compound; space group; method; remark; result
wurtzite ZnTe; P6₃mc, #186; PET-MAD-S 1.6 (machine-learned potential); -; "volume of the conventional unit cell 114.1 Å³; number of atoms in the cell 4"
Tl₂Mn(H₂P₂O₇)₂·2H₂O; P-1, #2; r2SCAN+U; -; "volume of the conventional unit cell 380.4 Å³; number of formula units Z 1"
delta′-NbN; P63/mmc; DFT-PBE; -; "unit cell volume 44.48 Å³; number of atoms in the cell 4; volume per atom 11.12 Å³"
La₂PdPt; Amm2, #38; DFT (LDA); -; unit-cell volume (Z = 2) 190.5 Å³
Ca₃HfZr₂N₆; C2/m, #12; r2SCAN+rVV10; -; "volume of the conventional unit cell (24 atoms) 314.1 Å³; volume per atom 13.09 Å³"
Cu₂BeSnS₄; I-42m, #121; DFT-r2SCAN; -; unit cell volume (Z = 2) 293.0 Å³
Ca₂La₂O₅; Cmce, #64; DFT-HSE06; -; "unit-cell volume 530.6 Å³; number of atoms in the cell 36; volume per atom 14.74 Å³"
Ta17Se4S3; Pm; DFT-r2SCAN; -; unit-cell volume (24 atoms) 436.3 Å³
Ni₄Ga₃Al; R3, #146; DFT-r2SCAN; -; "unit cell volume (hexagonal axes) 291.6 Å³; number of formula units Z 3; volume per atom 12.15 Å³"
In₄Bi; Cmce, #64; DFT-r2SCAN; -; conventional cell volume (20 atoms) 599.1 Å³
Te2AsPCl2; Pm; r2SCAN+D3(BJ); -; "conventional cell volume 159.4 Å³; number of formula units Z 1"
Ti₄Nb₂ZnSb; Pmmm, #47; r2SCAN+rVV10; -; cell volume (8 atoms) 137.1 Å³
MnTe; Cmcm, #63; MACE-MPA-0 (machine-learned potential); doubtful: it relaxed to a cell whose proportions differ from the given one's by over 8%; unit cell volume (Z = 4) 191.4 Å³
Ta₂Mo₃Co₃; Amm2, #38; DFT-PBEsol; -; "volume of the conventional unit cell 225.4 Å³; number of atoms in the cell 16"
Ca₂Zn₃; Immm, #71; PET-OMAD-S (machine-learned potential); -; unit cell volume (Z = 2) 217.3 Å³
Na3SbO4; P2/c; DFT-PBEsol; -; conventional cell volume (Z = 2) 196.6 Å³
MnCoAlB2; Amm2; DFT-r2SCAN; -; "cell volume V 89.09 Å³; number of formula units Z 2; volume per atom 8.909 Å³"
Cd(NO₃)Cl; Pnma, #62; r2SCAN+rVV10; -; "cell volume V 377.0 Å³; number of formula units Z 4"
Ca₂₆AgS₂₇; I4/mmm, #139; DFT-r2SCAN; -; "cell volume 2482 Å³; number of atoms in the cell 108; volume per atom 22.98 Å³"
Cu₂PdTe₆; P-31m, #162; r2SCAN+rVV10; -; unit cell volume (9 atoms) 213.0 Å³
TiMoCo; Amm2; DFT-PBE; -; "volume of the unit cell 349.7 Å³; number of atoms in the cell 24"
OsNiF6; R-3; DFT-r2SCAN; -; "conventional cell volume (hexagonal axes) 293.3 Å³; number of atoms in the cell 24"
CuPt-ordered In₂AsSb; -; DFT-r2SCAN; -; "volume of the conventional unit cell (hexagonal axes) 382.1 Å³; number of formula units Z 3"
Co₃NiCu₃Hg; P-6m2, #187; DFT-PBEsol; -; "volume of the conventional unit cell 96.14 Å³; number of atoms in the cell 8"
zinc blende BeS; -; DFT-r2SCAN; -; "cell volume V 115.4 Å³; number of atoms in the cell 8"
Ga₃AlSe₂S₂; Cm, #8; PET-MAD-S 1.6+D3(BJ) (machine-learned potential); -; "cell volume V (16 atoms) 365.7 Å³; volume per atom 22.86 Å³"
B19 TiPt; Pmma, #51; DFT-r2SCAN; -; "cell volume 61.67 Å³; number of atoms in the cell 4; volume per atom 15.42 Å³"
θ-TaN; P-6m2, #187; DFT-PBE; -; "conventional cell volume 21.88 Å³; number of atoms in the cell 2; volume per atom 10.94 Å³"
Rb₂Ba(CO₃)₂; R-3m, #166; r2SCAN+rVV10; -; cell volume (hexagonal axes, Z = 3) 555.4 Å³
Ga₄B₃Sb₇; R3m, #160; DFT-PBEsol; -; "volume of the unit cell (hexagonal axes, Z = 3) 996.0 Å³; volume per atom 23.71 Å³"
HfWO₄; I-4m2, #119; CHGNet 0.3.0 (machine-learned potential); doubtful: it relaxed to a cell whose proportions differ from the given one's by over 8%; "cell volume V 168.8 Å³; number of atoms in the cell 12"
W3Ni2CP; Fd-3m; DFT-r2SCAN; -; "volume of the unit cell 1322 Å³; number of formula units Z 16"